DFT results

According to r2SCAN, with a core hole, Sn2Nb2O7 (C2/m) has an average O 1s binding energy (core-hole method) of 529.64 eV and a site-to-site spread in O 1s binding energy (max − min) of 0.50 eV.